r2SCAN run on Ba₅Au₃ (C2/m, no. 12) finished: nearest neighbours (Ba–Au) = 3.25 Å
r2SCAN run on La₂Pt₃SnSi₄ (P4̄m2, no. 115) finished: nearest neighbours (Pt–Si) = 2.40 Å, nearest neighbours (Sn–Si) = 2.65 Å, nearest neighbours (La–Si) = 3.25 Å
r²SCAN+U+rVV10 run on Rb₃Ag₂NiCl₈ (P3̄m1, no. 164) finished: nearest neighbours (Ag–Cl) = 2.37 Å, nearest neighbours (Ni–Cl) = 2.37 Å, nearest neighbours (Rb–Cl) = 3.08 Å
r2SCAN run on Sr₂MgMoO₆ (I4/m, no. 87) finished: nearest neighbours (Mo–O) = 1.91 Å, nearest neighbours (Mg–O) = 2.06 Å, nearest neighbours (Sr–O) = 2.61 Å
r2SCAN run on Hf₃TaC₄ (Cmmm, no. 65) finished: nearest neighbours (Ta–C) = 2.26 Å, nearest neighbours (Hf–C) = 2.29 Å
r2SCAN run on RaTiSi2O7 (P-1) finished: nearest neighbours (Si–O) = 1.60 Å, nearest neighbours (Ti–O) = 1.68 Å, nearest neighbours (Ra–O) = 2.91 Å
r2SCAN run on YbSn(PO4)2 (C2/c) finished: nearest neighbours (P–O) = 1.51 Å, nearest neighbours (Sn–O) = 2.01 Å, nearest neighbours (Yb–O) = 2.43 Å
r²SCAN+U run on TlUCl5 (C2/c) finished: nearest neighbours (U–Cl) = 2.57 Å, nearest neighbours (Tl–Cl) = 3.22 Å
r²SCAN+rVV10 run on C16H10AgF6N4O2Sb (P-1) finished: nearest neighbours (O–H) = 0.96 Å, nearest neighbours (C–H) = 1.08 Å, nearest neighbours (C–N) = 1.15 Å, nearest neighbours (C–O) = 1.35 Å, nearest neighbours (C–C) = 1.39 Å, nearest neighbours (Sb–F) = 1.89 Å
r2SCAN run on SrNi₆Ga₄ (P6̄m2, no. 187) finished: nearest neighbours (Ni–Ga) = 2.38 Å, nearest neighbours (Sr–Ga) = 3.06 Å
r2SCAN run on Ti₄IrIn (C2/m, no. 12) finished: nearest neighbours (Ti–Ir) = 2.68 Å, nearest neighbours (Ti–In) = 2.85 Å
r2SCAN run on NiRhB (F4̄3m, no. 216) finished: nearest neighbours (Ni–B) = 2.18 Å, nearest neighbours (Rh–B) = 2.18 Å
r2SCAN run on Nb₂NiAs (P2₁/m, no. 11) finished: nearest neighbours (Ni–As) = 2.30 Å, nearest neighbours (Nb–Ni) = 2.60 Å
r²SCAN+U run on CaCr₂(PO₄)₂ (P1̄, no. 2) finished: nearest neighbours (P–O) = 1.50 Å, nearest neighbours (Cr–O) = 2.00 Å, nearest neighbours (Ca–O) = 2.27 Å
r2SCAN run on AgP₂ (C2/m, no. 12) finished: nearest neighbours (P–P) = 2.22 Å, nearest neighbours (Ag–P) = 2.55 Å
r²SCAN+rVV10 run on RbIn2TaBr8 (P2/m) finished: nearest neighbours (Ta–Br) = 2.50 Å, nearest neighbours (In–Br) = 2.96 Å, nearest neighbours (Rb–Br) = 3.47 Å
r2SCAN run on URhSn (P-62m) finished: nearest neighbours (Rh–Sn) = 2.76 Å, nearest neighbours (U–Rh) = 3.01 Å
r2SCAN run on Ba₃CuTa₂O₉ (C2/m, no. 12) finished: nearest neighbours (Ta–O) = 1.91 Å, nearest neighbours (Cu–O) = 1.96 Å, nearest neighbours (Ba–O) = 2.84 Å
r²SCAN+rVV10 run on PF₅ (I4/m, no. 87) finished: nearest neighbours (P–F) = 1.56 Å
r2SCAN run on Y3W2N6 (I4/mmm) finished: nearest neighbours (W–N) = 1.97 Å, nearest neighbours (Y–N) = 2.21 Å
r²SCAN+U run on rhombohedral LaNiO₃ finished: nearest neighbours (Ni–O) = 1.95 Å, nearest neighbours (La–O) = 2.45 Å
r2SCAN run on La₂Ir₄ZnP₃ (P4̄m2, no. 115) finished: nearest neighbours (Ir–P) = 2.33 Å, nearest neighbours (Ir–Zn) = 2.46 Å, nearest neighbours (La–Ir) = 3.14 Å
r2SCAN run on CuSnAs (P3m1, no. 156) finished: nearest neighbours (Cu–As) = 2.39 Å, nearest neighbours (Cu–Sn) = 2.79 Å
r2SCAN run on SrSiS₃ (C2/m, no. 12) finished: nearest neighbours (Si–S) = 2.07 Å, nearest neighbours (Sr–S) = 3.10 Å
r2SCAN run on MgRuNbO₆ (P4₂nm, no. 102) finished: nearest neighbours (Ru–O) = 1.93 Å, nearest neighbours (Nb–O) = 1.95 Å, nearest neighbours (Mg–O) = 2.06 Å
r2SCAN run on Tl₃ReClF₆ (P4/mbm, no. 127) finished: nearest neighbours (Re–F) = 1.96 Å, nearest neighbours (Tl–F) = 2.98 Å, nearest neighbours (Tl–Cl) = 3.09 Å
r²SCAN+rVV10 run on KLuTe₂ (R3̄m, no. 166) finished: nearest neighbours (Lu–Te) = 3.04 Å, nearest neighbours (K–Te) = 3.47 Å
r2SCAN run on HfRh₄Zn₂Si (P4/mmm, no. 123) finished: nearest neighbours (Rh–Si) = 2.55 Å, nearest neighbours (Rh–Zn) = 2.55 Å, nearest neighbours (Hf–Rh) = 2.71 Å
r2SCAN run on MgCuAl₄ (Cmcm, no. 63) finished: nearest neighbours (Cu–Al) = 2.44 Å, nearest neighbours (Al–Al) = 2.70 Å, nearest neighbours (Mg–Cu) = 2.79 Å
r²SCAN+rVV10 run on Ca₂PtBi (P4/mmm, no. 123) finished: nearest neighbours (Ca–Pt) = 3.00 Å, nearest neighbours (Ca–Bi) = 3.43 Å
r2SCAN run on Sr₂Pd₆CuSi (C2/m, no. 12) finished: nearest neighbours (Pd–Si) = 2.35 Å, nearest neighbours (Pd–Cu) = 2.54 Å, nearest neighbours (Sr–Pd) = 3.12 Å
r²SCAN+rVV10 run on TlRuBrCl6 (P1) finished: nearest neighbours (Ru–Cl) = 2.28 Å, nearest neighbours (Br–Cl) = 2.41 Å, nearest neighbours (Tl–Cl) = 3.10 Å